{"formula": "O7 Sc2 Sr3", "sg": "I4/mmm", "xc": "r²SCAN", "cell volume [Å³]": 349.8, "number of atoms in the cell": 24, "volume per atom [Å³]": 14.58}
{"formula": "Ca1 Mg2 Pt3", "sg": "P4/mmm", "xc": "rMS-RPBEl", "cell volume (Z = 1) [Å³]": 103.2}